1. ErMgAg (P6̄2m): a learned potential, harmonic, on a structure that the potential relaxed and DFT didn't edge ratio ν_high/ν_low of the lowest-lying vibrational band gap predicted by an ML potential (1 for a gapless spectrum) 1.64, ZPE (MLIP) 23.6 meV per atom, vibrational entropy at 298 K from a machine-learning potential 124.2 J/(mol K)
2. W₂Te₃ (Cm): PET-MAD, harmonic, on a structure that the potential relaxed and DFT didn't edge ratio ν_high/ν_low of the lowest-lying vibrational band gap predicted by an ML potential (1 for a gapless spectrum) 1, ZPE (MLIP) 23.1 meV per atom, vibrational entropy at 298 K from a machine-learning potential 202.5 J/(mol K)
3. ScSnSbS₅ (P2₁/m): PET-MAD, harmonic, on a structure that the potential relaxed and DFT didn't edge ratio ν_high/ν_low of the lowest-lying vibrational band gap predicted by an ML potential (1 for a gapless spectrum) 1, ZPE (MLIP) 35.6 meV per atom, vibrational entropy at 298 K from a machine-learning potential 250.4 J/(mol K)
4. nitrogen trifluoride (NF3) (P2₁3): a learned potential, harmonic, on a structure that the potential relaxed and DFT didn't edge ratio ν_high/ν_low of the lowest-lying vibrational band gap predicted by an ML potential (1 for a gapless spectrum) 6.81, ZPE (MLIP) 74.5 meV per atom, vibrational entropy at 298 K from a machine-learning potential 140.4 J/(mol K)
5. YMg₉ (P6̄m2), element: Y: a learned potential, harmonic, on a structure that the potential relaxed and DFT didn't edge ratio ν_high/ν_low of the lowest-lying vibrational band gap predicted by an ML potential (1 for a gapless spectrum) 1, ZPE (MLIP) 29.5 meV per atom, vibrational entropy at 298 K from a machine-learning potential 337 J/(mol K), MLIP-predicted mean yttrium phonon frequency 110 cm-1, 1D u_rms (Y, 298 K, ML potential) 0.117 Å
6. HfW2O6 (P21/c): PET-MAD, harmonic, on a structure that the potential relaxed and DFT didn't edge ratio ν_high/ν_low of the lowest-lying vibrational band gap predicted by an ML potential (1 for a gapless spectrum) 1.04, ZPE (MLIP) 68.1 meV per atom, vibrational entropy at 298 K from a machine-learning potential 166.5 J/(mol K)
7. Na₄CaFe₃P₄O₁₆ (P2₁/c): a learned potential, harmonic, on a structure that the potential relaxed and DFT didn't edge ratio ν_high/ν_low of the lowest-lying vibrational band gap predicted by an ML potential (1 for a gapless spectrum) 1.17, ZPE (MLIP) 81.5 meV per atom, vibrational entropy at 298 K from a machine-learning potential 524 J/(mol K)
8. Ta₂O₂N (P6₃/m): PET-MAD, harmonic, on a structure that the potential relaxed and DFT didn't edge ratio ν_high/ν_low of the lowest-lying vibrational band gap predicted by an ML potential (1 for a gapless spectrum) 1.03, ZPE (MLIP) 69.3 meV per atom, vibrational entropy at 298 K from a machine-learning potential 94.0 J/(mol K)
9. Nb₂Rh₂B₃ (P6₃/mmc): PET-MAD, harmonic, on a structure that the potential relaxed and DFT didn't edge ratio ν_high/ν_low of the lowest-lying vibrational band gap predicted by an ML potential (1 for a gapless spectrum) 1.77, ZPE (MLIP) 66.2 meV per atom, vibrational entropy at 298 K from a machine-learning potential 147.0 J/(mol K)
10. Ge₂MoN₄ (P6₃/mmc): PET-MAD, harmonic, on a structure that the potential relaxed and DFT didn't edge ratio ν_high/ν_low of the lowest-lying vibrational band gap predicted by an ML potential (1 for a gapless spectrum) 1.22, ZPE (MLIP) 85.5 meV per atom, vibrational entropy at 298 K from a machine-learning potential 100.1 J/(mol K)
11. KPN₂ (I4̄2d): a learned potential, harmonic, on a structure that the potential relaxed and DFT didn't edge ratio ν_high/ν_low of the lowest-lying vibrational band gap predicted by an ML potential (1 for a gapless spectrum) 1.35, ZPE (MLIP) 91.3 meV per atom, vibrational entropy at 298 K from a machine-learning potential 64.4 J/(mol K)
12. BaCa₂O₃ (Pmma): PET-MAD, harmonic, on a structure that the potential relaxed and DFT didn't edge ratio ν_high/ν_low of the lowest-lying vibrational band gap predicted by an ML potential (1 for a gapless spectrum) 1, ZPE (MLIP) 46.1 meV per atom, vibrational entropy at 298 K from a machine-learning potential 152.4 J/(mol K)
13. CrNbO4 (I-4m2): a learned potential, harmonic, on a structure that the potential relaxed and DFT didn't edge ratio ν_high/ν_low of the lowest-lying vibrational band gap predicted by an ML potential (1 for a gapless spectrum) 1.15, ZPE (MLIP) 74.0 meV per atom, vibrational entropy at 298 K from a machine-learning potential 99.6 J/(mol K)
14. BaCoInO₄ (C2/c): PET-OMat, harmonic, on a structure that the potential relaxed and DFT didn't edge ratio ν_high/ν_low of the lowest-lying vibrational band gap predicted by an ML potential (1 for a gapless spectrum) 1, ZPE (MLIP) 49.9 meV per atom, vibrational entropy at 298 K from a machine-learning potential 183.4 J/(mol K)
15. CuInZrTe₄ (P3m1): PET-MAD, harmonic, on a structure that the potential relaxed and DFT didn't edge ratio ν_high/ν_low of the lowest-lying vibrational band gap predicted by an ML potential (1 for a gapless spectrum) 1, ZPE (MLIP) 21.6 meV per atom, vibrational entropy at 298 K from a machine-learning potential 303.1 J/(mol K)
16. BaSc₂Sn₃ (C2/m): PET-OMat, harmonic, on a structure that the potential relaxed and DFT didn't edge ratio ν_high/ν_low of the lowest-lying vibrational band gap predicted by an ML potential (1 for a gapless spectrum) 1.03, ZPE (MLIP) 21.8 meV per atom, vibrational entropy at 298 K from a machine-learning potential 258.0 J/(mol K)